DFT results

compound & space group & system & functional & result \\
\hline
tetragonal AlKTe$_2$ & P4$_2$/m & - & r2SCAN & hole effective mass m$_h$* harmonically averaged over directions 0.929 m_e \\
trigonal IrKSe$_2$ & P-3m1 & - & PBEsol & hole effective mass m$_h$* harmonically averaged over directions 0.900 m_e; G$_H$ 34.50 GPa; E$_{VRH}$ 87.62 GPa; stiffness matrix element C11 134.9 GPa; stiffness matrix element C12 47.73 GPa \\
Lu2Hf2O7 & C2/m & - & r²SCAN+D3(BJ)-ATM & hole effective mass m$_h$* harmonically averaged over directions 1.772 m_e \\
monoclinic Al$_7$P$_6$Sb & Cm & at p = 1 GPa & PBEsol & hole effective mass m$_h$* harmonically averaged over directions 0.342 m_e \\